Calculated properties

compound  space group  method  resistivity at 300 K [μΩ cm]
CaRhZn₂  R3m  r2SCAN  28.2